Computed values

beta-lutetium pyrosilicate, Si(i) center by HSE06 => (+4/+2) transition level above the valence band 2.85 eV, (+4/+2) transition level below the conduction band 3.69 eV, (+2/+1) double donor level above the valence band 4.06 eV, (+2/+1) double donor level below the conduction band 2.48 eV, (+1/0) donor level above the valence band 4.50 eV, (+1/0) donor level below the conduction band 2.04 eV